First-principles data

With r2SCAN+rVV10, we obtain for CsScIn2Br6 in P2_1/c, no. 14 a number of electrons in occupied 5p states per Cs atom of 6.0, a mean energy of the filled cesium 5p states measured from the valence band edge of -8.20 eV, a number of electrons in occupied 3d states per Sc atom of 1.5, a number of electrons in occupied 5s states per In atom of 1.9, a mean energy of the filled indium 5s states measured from the valence band edge of -2.67 eV and a number of electrons in occupied 5p states per In atom of 0.9.

With r2SCAN+rVV10, we obtain for BaSbF in P2_1/m, no. 11 a number of electrons in occupied 5p states per Ba atom of 6.0, a band center ε_5p − EF of occupied Ba states of -14.15 eV, a number of electrons in occupied 5s states per Sb atom of 1.8, a band center ε_5s − EF of occupied Sb states of -9.17 eV, a number of electrons in occupied 5p states per Sb atom of 3.8 and a band center ε_5p − EF of occupied Sb states of -2.44 eV.

Calculations on Ba6Ag5Zn in Cmmm, no. 65 with r2SCAN meta-GGA yield a number of electrons in occupied 5p states per Ba atom of 6.0, a band center ε_5p − EF of occupied Ba states of -14.34 eV, a number of electrons in occupied 4d states per Ag atom of 9.9, a band center ε_4d − EF of occupied Ag states of -4.84 eV, a number of electrons in occupied 3d states per Zn atom of 10 and a band center ε_3d − EF of occupied Zn states of -7.25 eV.

With r2SCAN meta-GGA, we obtain for BaAg2Ga3 in Cmcm, no. 63 a number of electrons in occupied 5p states per Ba atom of 5.9, a band center ε_5p − EF of occupied Ba states of -14.10 eV, a number of electrons in occupied 4d states per Ag atom of 9.7, a band center ε_4d − EF of occupied Ag states of -5.46 eV, a number of electrons in occupied 4s states per Ga atom of 1.3 and a band center ε_4s − EF of occupied Ga states of -6.57 eV.

With r2SCAN meta-GGA, we obtain for Ta3Fe8Pt in R3m, no. 160 a number of electrons in occupied 5d states per Ta atom of 4.1, a band center ε_5d − EF of occupied Ta states of -2.81 eV, a number of electrons in occupied 3d states per Fe atom of 6.8, a band center ε_3d − EF of occupied Fe states of -2.68 eV, a number of electrons in occupied 5d states per Pt atom of 8.9 and a band center ε_5d − EF of occupied Pt states of -3.97 eV.

With r2SCAN meta-GGA, we obtain for La4Cu6MgS10 in P-1, no. 2 a number of electrons in occupied 5d states per La atom of 1.8, a number of electrons in occupied 4f states per La atom of 0.2, a mean energy of the filled lanthanum 4f states measured from the valence band edge of -1.95 eV, a number of electrons in occupied 3d states per Cu atom of 9.7, a mean energy of the filled copper 3d states measured from the valence band edge of -2.01 eV and a number of electrons in occupied 3p states per S atom of 4.9.

Calculations on NaCuSbTe3 in P2_1/m, no. 11 with r2SCAN+rVV10 yield a number of electrons in occupied 3d states per Cu atom of 9.8, a band center ε_3d − EF of occupied Cu states of -2.47 eV, a number of electrons in occupied 5s states per Sb atom of 1.9, a band center ε_5s − EF of occupied Sb states of -8.86 eV, a number of electrons in occupied 5p states per Sb atom of 2.7 and a number of electrons in occupied 5s states per Te atom of 1.8.

Calculations on YVMnSi2 in I-4m2, no. 119 with r2SCAN meta-GGA yield a number of electrons in occupied 4d states per Y atom of 2.2, a band center ε_4d − EF of occupied Y states of -2.67 eV, a number of electrons in occupied 3d states per V atom of 3.9, a band center ε_3d − EF of occupied V states of -1.76 eV, a number of electrons in occupied 3d states per Mn atom of 5.7 and a band center ε_3d − EF of occupied Mn states of -2.69 eV.

With r2SCAN meta-GGA, we obtain for Li2Sr2Ge3 in Cmcm, no. 63 a number of electrons in occupied 4s states per Ge atom of 1.6, a band center ε_4s − EF of occupied Ge states of -7.78 eV, a number of electrons in occupied 4p states per Ge atom of 3.6 and a band center ε_4p − EF of occupied Ge states of -1.58 eV.

With r2SCAN+rVV10, we obtain for CsNdHgSe3 in Cmcm a number of electrons in occupied 5p states per Cs atom of 6.0, a mean energy of the filled cesium 5p states measured from the valence band edge of -7.96 eV, a number of electrons in occupied 5d states per Nd atom of 1.9, a number of electrons in occupied 5d states per Hg atom of 9.9, a mean energy of the filled mercury 5d states measured from the valence band edge of -6.61 eV and a number of electrons in occupied 4p states per Se atom of 4.9.

With r2SCAN meta-GGA, we obtain for La2Ni3InSi4 in P-4m2, no. 115 a number of electrons in occupied 5d states per La atom of 2.4, a band center ε_5d − EF of occupied La states of -2.94 eV, a number of electrons in occupied 4f states per La atom of 0.2, a band center ε_4f − EF of occupied La states of -1.97 eV, a number of electrons in occupied 3d states per Ni atom of 8.9 and a band center ε_3d − EF of occupied Ni states of -2.14 eV.

Calculations on C12H4Br4O2 in P2_1/c, no. 14 with r2SCAN+rVV10 yield a number of electrons in occupied 2p states per C atom of 2.5, a mean energy of the filled carbon 2p states measured from the valence band edge of -5.20 eV, a number of electrons in occupied 1s states per H atom of 0.7, a mean energy of the filled hydrogen 1s states measured from the valence band edge of -6.14 eV, a number of electrons in occupied 2p states per O atom of 4.6 and a mean energy of the filled oxygen 2p states measured from the valence band edge of -3.44 eV.

Calculations on IrCuSn4 in I4_1/amd, no. 141 with r2SCAN meta-GGA yield a number of electrons in occupied 5d states per Ir atom of 8.2, a band center ε_5d − EF of occupied Ir states of -3.01 eV, a number of electrons in occupied 3d states per Cu atom of 9.7, a band center ε_3d − EF of occupied Cu states of -3.80 eV, a number of electrons in occupied 5s states per Sn atom of 1.5 and a band center ε_5s − EF of occupied Sn states of -7.64 eV.

Calculations on ZrIrPdSn in F-43m, no. 216 with r2SCAN meta-GGA yield a number of electrons in occupied 5s states per Sn atom of 1.3, a band center ε_5s − EF of occupied Sn states of -8.69 eV, a number of electrons in occupied 5p states per Sn atom of 2.9 and a band center ε_5p − EF of occupied Sn states of -4.14 eV.

Calculations on AgMnF5 in P-1, no. 2 with r2SCAN+U yield a number of electrons in occupied 4d states per Ag atom of 9.5, a band center ε_4d − EF of occupied Ag states of -1.89 eV, a number of electrons in occupied 3d states per Mn atom of 4.7, a band center ε_3d − EF of occupied Mn states of -4.52 eV, a number of electrons in occupied 2p states per F atom of 5.6 and a band center ε_2p − EF of occupied F states of -4.10 eV.

Calculations on Ni2Ir in Cm, no. 8 with r2SCAN meta-GGA yield a number of electrons in occupied 3d states per Ni atom of 8.7, a band center ε_3d − EF of occupied Ni states of -2.27 eV, a number of electrons in occupied 5d states per Ir atom of 8.0 and a band center ε_5d − EF of occupied Ir states of -3.79 eV.